First-principles data

Sc2Co2In (P4/mbm) was studied in r²SCAN, where its bulk modulus B equals 91 GPa.

Within r²SCAN, CrNiAs2 (P-3m1) is found to have a bulk modulus B of 110 GPa.

briartite (Cu2FeGeS4) was studied in r²SCAN+U, where its bulk modulus B equals 81 GPa.

YAgAu2 (P4/mmm) was studied in HSE06, where its bulk modulus B equals 89 GPa.

Within PBEsol, HgPb3Te4 (Pm-3m) is found to have a bulk modulus B of 46 GPa.

Y4PtTe5 (C2/m) was studied in r²SCAN+rVV10, where its bulk modulus B equals 38 GPa.

Within r²SCAN, K2Ti4O9 (potassium tetratitanate) (C2/m) is found to have a bulk modulus B of 78 GPa.

PtAuTe4 (C2/m) was studied in r²SCAN+rVV10, where its bulk modulus B equals 61 GPa.

Within r²SCAN, TiNbSb (I4/mmm) is found to have a bulk modulus B of 128 GPa.

Pd9InAl2 (P4/mmm) was studied in r²SCAN, where its bulk modulus B equals 174 GPa.

LaTiTa3O11 (C2) was studied in r²SCAN, where its bulk modulus B equals 184 GPa.

Within r²SCAN+rVV10, Cs2Y2Bi2S (I4/mmm) is found to have a bulk modulus B of 28 GPa.

ordered Sc2AgIn0.5Ga0.5 (R-3m) was studied in r²SCAN, where its bulk modulus B equals 85 GPa.

Mg2Ti3O8 (P6_3mc) was studied in r²SCAN+rVV10, where its bulk modulus B equals 156 GPa.

GdFe2B2 (I4/mmm) was studied in r²SCAN, where its bulk modulus B equals 139 GPa.

Ni6Zn5Al (P2/m) was studied in r²SCAN, where its bulk modulus B equals 171 GPa.

Li6MgAl2 (R-3m) was studied in r²SCAN, where its bulk modulus B equals 30 GPa.

Sc3Sn (P63/mmc) was studied in r²SCAN, where its bulk modulus B equals 72 GPa.

Zr4BN3 (Cmcm) was studied in r²SCAN, where its bulk modulus B equals 236 GPa.

Within r²SCAN, Sr3Pt7Al2 (R-3m) is found to have a bulk modulus B of 126 GPa.

Within r²SCAN+rVV10, Tl4SiCS6 (P-1) is found to have a bulk modulus B of 19 GPa.

NaFe4N4 (P1) was studied in r²SCAN, where its bulk modulus B equals 99 GPa.

Within r²SCAN+rVV10, C3H7CdNO6 (Pna2_1) is found to have a bulk modulus B of 28 GPa.

Within r²SCAN+rVV10, VS (vanadium monosulfide) (C2/m) is found to have a bulk modulus B of 100 GPa.

Within r²SCAN, Nd4Mg3Co2 (P2/m) is found to have a bulk modulus B of 41 GPa.

Within r²SCAN, half-Heusler ZrRhSb is found to have a bulk modulus B of 149 GPa.

Within r²SCAN, Dy6ReO12 (R-3) is found to have a bulk modulus B of 157 GPa.

Sr2NiCuSn4 (Amm2) was studied in r²SCAN, where its bulk modulus B equals 59 GPa.

serrabrancaite (MnPO4·H2O) was studied in r²SCAN+U, where its bulk modulus B equals 71 GPa.

MgV2O6 (magnesium metavanadate) (C2/c) was studied in r²SCAN, where its bulk modulus B equals 60 GPa.

RbGaSe3 (Cc) was studied in r²SCAN+rVV10, where its bulk modulus B equals 17 GPa.

Within MACE-MPA-0 (machine-learned potential), ZrCu2Ge2 (I4/mmm) is found to have a bulk modulus B of 133 GPa.